DFT results

compound & symmetry & system & method & remark & result & observed \\
\hline
Mn5Si & P4/mmm & - & DFT (r2SCAN) & doubtful: it relaxed to a cell whose proportions differ from the given one's by over 8% & elastic constant C44 78.63 GPa; largest spin moment on one atom 3.833 μB & - \\
AgMgGaSe3 & Cm & - & QSGW with the vertex & - & band gap by QSGW with the vertex 1.85 eV; least direct gap by QSGW with the vertex 1.91 eV & - \\
Y2Sc3Rh2 & C2/m & - & DFT (r2SCAN) & - & nearest neighbours (Sc–Rh) 2.67 Å; nearest neighbours (Y–Rh) 2.89 Å & - \\
BiRhO3 (001) surface & Pnma & 5.3 Å slab & DFT (PBEsol) & - & surface electron affinity 3.94 eV & - \\
YCoNiSi2 & I-4m2 & - & hybrid DFT (HSE06) & - & calculated band gap 0.00 eV & - \\
BaCuF6 & P-1 & - & r2SCAN+SOC & - & orbital moments (spins along [−0.21 0.72 1], Cu) 0.009 μB; orbital moments (spins along [1 0.38 0.22], Cu) 0.039 μB & - \\
defect chalcopyrite ZnGa2Se4 & - & Si_Ga defect, Wyckoff position 2c at (0, 0.5, 0.25), growth conditions giving the defect its lowest formation energy & r2SCAN with HSE06 band edges & - & formation energy with Fermi level in mid gap 0.33 eV & - \\
K2CuVS4 & Fddd & - & DFT (r2SCAN) & - & volume 24.9 Å³ per atom & - \\
BaIn4 & I4/mmm & - & DFT (r2SCAN) & - & plasma energy 3.9 eV; root mean square Fermi speed 0.93 ×10⁶ m/s; states of both spins at Fermi level 0.20 per eV per atom; electron phonon coupling lambda 0.31; transport electron phonon coupling 0.35; phonon energy below which half of the transport coupling lies 5.5 meV & - \\
SrMoO4(001) on an InGaP2(001) [zincblende (100)] substrate & - & - & r2SCAN+rVV10 & - & work of separation 0.85 J/m²; shortest distance across 2.06 Å; interface dipole -1.04 eV & - \\
amorphous Si64C26O10 at 2.358 g/cm³ & - & - & r2SCAN+rVV10 & a learned potential made the glass; this method failed its lab check; its conductivities tend to be low & Allen-Feldman thermal conductivity (600 K) 0.842 W/(m K) & - \\
YMg2CBi & P4/mmm & - & DFT (r2SCAN) & - & interband ε2 (0.5 eV) 5.7; interband ε2 (0.75 eV) 3.8; interband ε2 (1 eV) 6.3; interband ε2 (1.25 eV) 9.0; interband ε2 (1.5 eV) 12; interband ε2 (2 eV) 19 & - \\
CaLa2FeO6 & C2/m & - & r2SCAN+U & - & mean Bader charge (Ca) 1.53 e; mean Bader charge (La) 2.13 e; mean Bader charge (Fe) 1.97 e; mean Bader charge (O) -1.29 e & - \\
Ca3BiP & Pmmn & - & r2SCAN+rVV10 & - & mean Bader charge (Ca) 1.39 e; mean Bader charge (Bi) -2.03 e; mean Bader charge (P) -2.13 e & - \\
Sr2TiO3 & Immm & double counting: following, bands: r2scan, kelvin: 600, wavelength: 633 & r2SCAN+DMFT at 600 K with no U on the anions, paramagnetic, from the conductivity under 0.5 eV & - & plasma energy of the conductivity under 0.5 eV by DMFT 1.69 eV & - \\
Sm3ReO7 & Amm2 & temp. 300 K & DFT (r2SCAN) & - & isochoric heat capacity 2.43 MJ/(m³ K) & - \\
SrCu2Ga2Al & Cmcm & - & DFT (r2SCAN) & - & mean Bader charge (Sr) 1.32 e; mean Bader charge (Cu) -0.63 e; mean Bader charge (Ga) -0.51 e; mean Bader charge (Al) 0.97 e & - \\
GaRhO3 & R-3 & - & DFT (r2SCAN) & - & bulk over shear modulus 2.56; longitudinal sound speed 7.06 km/s; transverse sound speed 3.58 km/s; mean sound speed 4.01 km/s; Debye temperature 551 K; minimum lattice thermal conductivity 1.7 W/(m K) & - \\
IrInGe & Pnma & - & DFT (r2SCAN) & - & mean Bader basin volume (Ir) 21.3 Å³; mean Bader basin volume (In) 16.5 Å³; mean Bader basin volume (Ge) 14.5 Å³ & - \\
ordered Mg1.5Zn0.5OS & C2 & - & DFT (PBEsol) & - & mean electronic relative permittivity 4.431; long-wavelength refractive index (mean over directions) 2.105 & - \\
AlCr2VS6 & R3 & - & DFT (r2SCAN) & - & shear modulus 57.9 GPa; Young's modulus 147 GPa; Poisson ratio 0.27; density 3.60 g/cm³; hydrostatic bulk modulus 104 GPa; universal anisotropy index 0.25 & - \\
Sc2Se3 & Fddd & - & DFT (r2SCAN) & - & elastic constant (C44) 31.9 GPa; elastic constant (C55) 39.4 GPa; elastic constant (C66) 33.6 GPa & - \\
Ti2Ta2C3 & C2/m & - & DFT (r2SCAN) & - & nearest neighbours (Ti–C) 2.12 Å; nearest neighbours (Ta–C) 2.13 Å & - \\
MnSb2O6Se & C2/c & - & r2SCAN+U & - & formation energy -1.33 eV per atom & - \\
K2ZnSnSe4 & I-42m & - & r2SCAN+SOC & - & valence spin splitting 0.00 meV; conduction spin splitting 0.00 meV & - \\
ordered ZnGa1.5Al0.5O4 & R-3m & +3% isotropic strain within the (0001) plane & DFT (PBEsol) & - & lowest optical phonon at the zone centre (negative if imaginary) 133.5 cm⁻¹; mean electronic relative permittivity 4.172; long-wavelength refractive index (mean over directions) 2.043; birefringence (extraordinary less ordinary index) -0.052 & - \\
downeyite (SeO2) & - & - & RPBE & - & lattice constant a 9.549 Å; lattice constant c 5.336 Å & a = 8.36, c = 5.07 Å (downeyite) \\
Ga2NSb & Pmc21 & - & DFT (r2SCAN) & - & lowest optical phonon at the zone centre (negative if imaginary) 42.50 cm⁻¹ & - \\
MnFeCo4Ni4 & Pmm2 & - & DFT (PBEsol) & doubtful & bulk modulus 222 GPa & - \\
KTlPdCl3Br & Pm & - & DFT (PBEsol) & - & longitudinal speed of sound in a polycrystal 2.462 km/s; transverse speed of sound in a polycrystal 1.369 km/s; elastic Debye temperature 146.0 K & - \\
Al4B2N4AsP & Cm & in the unit cell of Ga4B2N4AsP & hybrid DFT (HSE06) & - & calculated smallest direct gap 2.028 eV; hole mass (harmonic mean over directions) 0.413 m_e & - \\
Ti2Ni2InSb & I-42d & free carriers (electrons) & r2SCAN+SOC & The undoped crystal's own electrons and holes change the coefficient by 10 μV/K or more up to 10¹⁹ per cm³ at 600 K and up to 10²⁰ at 900 K, and the second set's often at heavier doping and lower temperature too. Those values hang on the gap, and on giving electrons and holes the same relaxation time. HSE06 gives these bands a gap of 0.60 eV & Seebeck coefficient at 900 K (doping 1e+18 per cm³) -136 μV/K; Seebeck coefficient at 900 K (doping 1e+19 per cm³) -186 μV/K; Seebeck coefficient at 900 K (doping 1e+20 per cm³) -307 μV/K; Seebeck coefficient at 900 K (doping 1e+21 per cm³) -158 μV/K & - \\